{"compound": "chalcopyrite copper thiogallate", "method": "OFR2", "unit-cell volume [Å³]": 294.2, "number of atoms in the cell": 16}
{"compound": "Pd2TiTe2", "space_group": "I-42d", "method": "PBEsol", "unit cell volume [Å³]": 455.0, "number of atoms in the cell": 20}